DFT results

HSE06 with spin–orbit coupling predicts that electrons in Ca2Sb2O2Se3 (space group C2/m) has a S at carrier concentration 1e+18 cm⁻³ and T = 600 K of -553 μV K⁻¹, a S at carrier concentration 1e+19 cm⁻³ and T = 600 K of -365 μV K⁻¹, a S at carrier concentration 1e+20 cm⁻³ and T = 600 K of -188 μV K⁻¹ and a S at carrier concentration 1e+21 cm⁻³ and T = 600 K of -84 μV K⁻¹.

r2SCAN meta-GGA gives YRuBN (space group P4/nmm) a reflection dip wavelength λ_dip of 480 nm and a reflectance at the dip of 38 %.

DFT (PBEsol) predicts that palmierite-type barium orthovanadate (-1.5% (0001) biaxial strain) (remark: without LO-TO splitting) has a highest Γ-point phonon frequency of 860 cm-1.

r2SCAN+rVV10 predicts that Rb3LiPu2S6 (space group C2/m) has a plutonium site moment of 4.03 Bohr magnetons.

r2SCAN with spin–orbit coupling gives AgCu2PS4 (space group Pmn2_1) an intrinsic carrier density at 900 K of 7.6e+15 cm⁻³.

r2SCAN+rVV10 gives the (011) surface of Sb4Se3S3 (space group Pmc21) (ending in S over S, from the bulk band edges) a surface electron affinity χ of 4.86 eV.

r2SCAN+U predicts that TiVO4 (space group P1) has a magnetization of 0.17 T.

r2SCAN meta-GGA predicts that V3S (space group I-42m) (at a temperature of 300 K) has a cutoff frequency for 50% of the phonon heat transport of 80 cm-1 and a cutoff frequency for 90% of the phonon heat transport of 177 cm-1.

SevenNet-0+D3(BJ) (machine-learned potential) gives a neutral O-site vacancy (next to 1 Pb and 1 Ti) in Ba3Ti2PbO9 (space group P-3m1) (relative to the pure elements, supercell of 30 atoms) a formation energy of 1.67 eV.

r2SCAN meta-GGA gives ScMg4Cu5 (space group P4/mmm) a shear elastic modulus of 42.6 GPa, a modulus of elasticity in tension of 108 GPa, a lateral contraction ratio ν of 0.27, a crystal density of 4.89 g cm⁻³, a modulus of hydrostatic compression of 78.0 GPa and a universal elastic anisotropy index of 1.4.

r2SCAN with HSE06 band edges predicts that a La dopant on an In site in c-indium oxide (Wyckoff 24d, x = 0.28, y = 0, z = 0.25, optimal growth conditions for forming this defect) has an E_form (EF at midgap) of 1.07 eV.

r2SCAN meta-GGA gives TiFeGe2 (space group P4/nmm) an occupation n_4p per Ge atom of 3.0 and an occupied Ge 4p band centre relative to EF of -3.55 eV.